Q: What does r2SCAN give for HfTiS6 (Pm)?
A: The powder d is 20.0 pm/V, the largest d with pump and harmonic polarised alike is 32.0 pm/V and the Miller ratio is 0.055 pm/V.

Q: What does r2SCAN give for Ag₂Al₂TeSe₃ (#5)?
A: The powder d is 15.5 pm/V, the largest d with pump and harmonic polarised alike is 26.4 pm/V and the Miller ratio is 0.092 pm/V.